Simulation summary

K3Nd2ErO6 [C2/m, no. 12]; r²SCAN; effective electron mass at 5° to the [101] direction: 0.68 m_e; effective mass of electrons along the crystallographic b axis: 0.72 m_e; effective electron mass at 9° to the [10−1] direction: 0.77 m_e
K3Lu(BO3)2 [Pnnm, no. 58]; r²SCAN; electron m* (∥ a): 0.43 m_e; effective mass of electrons along the crystallographic b axis: 0.67 m_e; electron mass parallel to the c-axis: 0.67 m_e
InGa2N3 [Cmc2_1, no. 36]; r²SCAN; electron mass parallel to the c-axis: 0.14 m_e; effective mass of electrons along the crystallographic b axis: 0.15 m_e; electron m* (∥ a): 0.15 m_e
Ag2SO3 [P2_1/c, no. 14]; r²SCAN; electron effective mass along a direction 10° from [001]: 0.97 m_e; effective mass of electrons along the crystallographic b axis: 3.1 m_e; effective electron mass at 10° to the a* axis: 3.9 m_e
Li(NH3)At [P21]; r2SCAN+rVV10; conduction-band effective mass normal to the (001) plane: 0.30 m_e; electron m* (∥ a): 0.32 m_e; effective mass of electrons along the crystallographic b axis: 0.33 m_e
K2Ca3Si3O10 [C2/c, no. 15]; r²SCAN; electron effective mass m_e* at 3° from a: 0.45 m_e; effective mass of electrons along the crystallographic b axis: 0.47 m_e; electron effective mass at 3° from the normal to the ab plane: 0.49 m_e
NaEuW2O8 [I-4, no. 82]; r²SCAN; electron effective mass in the ab plane: 25 m_e
Cd5TeS4 [R3m, no. 160]; r2SCAN+rVV10; electron effective mass in the ab plane: 0.12 m_e; electron mass parallel to the c-axis: 0.15 m_e
VSb3(PO4)6 [P1, no. 1]; r2SCAN+U; electron effective mass at 2° from the normal to the ab plane: 0.69 m_e; effective electron mass at 5° to the [1−10] direction: 0.80 m_e; effective electron mass at 5° to the [110] direction: 0.84 m_e
AcSeI [P4/nmm, no. 129]; r2SCAN+rVV10; electron effective mass in the ab plane: 0.52 m_e; electron mass parallel to the c-axis: 0.63 m_e
InAl4Sb5 [Imm2, no. 44]; r2SCAN+rVV10; electron mass parallel to the c-axis: 0.31 m_e; electron m* (∥ a): 0.33 m_e; effective mass of electrons along the crystallographic b axis: 0.40 m_e
Cs3CuHg2F9 [C2/m, no. 12]; r²SCAN; effective mass of electrons along the crystallographic b axis: 1.0 m_e; electron effective mass along a direction 26° from [001]: 1.5 m_e; effective electron mass at 9° to the [101] direction: 6.4 m_e
barentsite (Na7Al(CO3)2(HCO3)2F4); r²SCAN; m_e* at 24° from b: 0.57 m_e; effective electron mass at 16° to the [10−1] direction: 0.62 m_e; effective electron mass at 22° to the [1−11] direction: 0.64 m_e
CaCu2O3 [Pmmn, no. 59]; r²SCAN; electron m* (∥ a): 1.2 m_e; effective mass of electrons along the crystallographic b axis: 17 m_e; electron mass parallel to the c-axis: 28 m_e
Tl2Ce2USe6 [C2/m, no. 12]; r2SCAN+rVV10; electron effective mass m_e* at 2° from a: 34 m_e
RbCaBr3 [Pnma, no. 62]; r2SCAN+rVV10; electron m* (∥ a): 0.34 m_e; effective mass of electrons along the crystallographic b axis: 0.37 m_e; electron mass parallel to the c-axis: 0.37 m_e